## cubic Fe3Co4In in No. 229, double counting: fixed, bands: pbesol, kelvin: 600
PBEsol+DMFT at 600 K with a fixed double counting results
magnetic-ion character at the poorer band edge in DMFT, set to 0 if gapless or if a wide band determines the gap: 0.00 %
mean persistent Fe moment (DMFT): 2.56 Bohr magnetons

## trigonal NaMn3Te6 in No. 164
r2SCAN+DMFT at 600 K with a fixed double counting results
magnetic-ion character at the poorer band edge in DMFT, set to 0 if gapless or if a wide band determines the gap: 0.00 %

## cubic Cu3Ni4ZrO12 in No. 204, double counting: fixed, bands: r2scan, kelvin: 600
r2SCAN+DMFT at 600 K with a fixed double counting results
magnetic-ion character at the poorer band edge in DMFT, set to 0 if gapless or if a wide band determines the gap: 0.00 %

## CoTiN in P4/nmm, double counting: following, bands: pbesol, kelvin: 600
PBEsol+DMFT at 600 K results
magnetic-ion character at the poorer band edge in DMFT, set to 0 if gapless or if a wide band determines the gap: 0.00 %

## orthorhombic ZnFeO2 in No. 43, double counting: following, kelvin: 600
r2SCAN+DMFT at 600 K results
magnetic-ion character at the poorer band edge in DMFT, set to 0 if gapless or if a wide band determines the gap: 0.00 %

## rhombohedral Ti4C3O in No. 166
PBEsol+DMFT at 600 K with a fixed double counting results
magnetic-ion character at the poorer band edge in DMFT, set to 0 if gapless or if a wide band determines the gap: 0.00 %

## tetragonal SrLa5Ni2N6 in No. 129
PBEsol+DMFT at 600 K with a fixed double counting results
magnetic-ion character at the poorer band edge in DMFT, set to 0 if gapless or if a wide band determines the gap: 0.00 %

## Hf6Co16Si7 in Fm-3m
PBEsol+DMFT at 600 K with a fixed double counting results
magnetic-ion character at the poorer band edge in DMFT, set to 0 if gapless or if a wide band determines the gap: 0.00 %
mean persistent Co moment (DMFT): 0.23 Bohr magnetons

## CoNi4Rh6Be4Al in P4/mmm, double counting: fixed, kelvin: 600
PBEsol+DMFT at 600 K with a fixed double counting results
magnetic-ion character at the poorer band edge in DMFT, set to 0 if gapless or if a wide band determines the gap: 0.00 %

## monoclinic LiBa2Fe2N3 in No. 15, double counting: fixed, bands: pbesol, kelvin: 600
PBEsol+DMFT at 600 K with a fixed double counting results
magnetic-ion character at the poorer band edge in DMFT, set to 0 if gapless or if a wide band determines the gap: 0.00 %

## tetragonal K2Cu4Co2S5 in No. 139, double counting: fixed, bands: r2scan, kelvin: 600
r2SCAN+DMFT at 600 K with a fixed double counting results
magnetic-ion character at the poorer band edge in DMFT, set to 0 if gapless or if a wide band determines the gap: 0.00 %

## Fe7Ni3 in P4/mmm, j: 1.0, double counting: fixed, bands: pbesol, kelvin: 600
PBEsol+DMFT at 600 K with J = 1 eV and a fixed double counting results
magnetic-ion character at the poorer band edge in DMFT, set to 0 if gapless or if a wide band determines the gap: 0.00 %

## tetragonal Ti11Co2NiC11 in No. 123, j: 0.75, double counting: fixed, bands: pbesol, kelvin: 600
PBEsol+DMFT at 600 K with J = 0.75 eV and a fixed double counting results
magnetic-ion character at the poorer band edge in DMFT, set to 0 if gapless or if a wide band determines the gap: 0.00 %

## rhombohedral Cs6Ti7Te14 in No. 148, double counting: fixed, bands: r2scan, kelvin: 600
r2SCAN+DMFT at 600 K with a fixed double counting results
magnetic-ion character at the poorer band edge in DMFT, set to 0 if gapless or if a wide band determines the gap: 0.00 %

## hexagonal CoNi in No. 187
PBEsol+DMFT at 600 K with a fixed double counting results
magnetic-ion character at the poorer band edge in DMFT, set to 0 if gapless or if a wide band determines the gap: 0.00 %

## LaFeGa5Ge in P4mm, double counting: fixed, bands: r2scan, kelvin: 600
r2SCAN+DMFT at 600 K with a fixed double counting results
magnetic-ion character at the poorer band edge in DMFT, set to 0 if gapless or if a wide band determines the gap: 0.00 %